DFT results

## Ba3Hf2O7 [I4/mmm]
r2SCAN results
volume per atom: 15.8 Å^3/atom

## Mn₂FeOsSi₈ [I4/mmm]
HSE06 results
volume per atom: 13.0 Å^3/atom

## LaRu₂Si [Cmcm]
PET-MAD-S 1.6 (machine-learned potential) results
volume per atom: 19.0 Å^3/atom

## VNi6In [P4/mmm]
PET-OMat-S (machine-learned potential) results
volume per atom: 12.0 Å^3/atom

## KTlBeCl4 [P21/m]
r2SCAN+rVV10 results
volume per atom: 25.3 Å^3/atom

## YSc2Al2N5 [C2/m], -1% biaxial strain in the (001) plane
r2SCAN results
volume per atom: 10.7 Å^3/atom

## RbNpSeS [R3m]
r2SCAN+rVV10 results
volume per atom: 30.4 Å^3/atom

## CdMg₅S₅Se [P3m1]
PET-OMAD-S (machine-learned potential) results
volume per atom: 23.5 Å^3/atom

## Zr₂Sn₃ [C2/m]
r2SCAN results
volume per atom: 23.1 Å^3/atom

## TlPbVO₅ [C2/c]
r2SCAN results
volume per atom: 15.0 Å^3/atom

## TiRhAgSn [F4̄3m]
MACE-MPA-0 (machine-learned potential) results
volume per atom: 17.2 Å^3/atom

## BaRhIrSn2 [P4/nmm]
PBEsol results
volume per atom: 22.7 Å^3/atom